## LuCdCCl in P-3m1
r2SCAN+D4 results
unit cell volume (Z = 2): 150.5 Å³
volume per atom: 18.81 Å³

## Cs$_3$Ag$_3$Sb$_2$ in R-3m
r2SCAN+rVV10 results
unit cell volume (hexagonal axes): 869.0 Å³
number of formula units Z: 3

## Zn3AsClI2 in Pm
DFT (r2SCAN) results
unit cell volume: 202.4 Å³
number of atoms in the cell: 7

## CrRh$_2$S$_4$ in P4$_1$22
DFT (r2SCAN) results
unit cell volume: 478.8 Å³
number of formula units Z: 4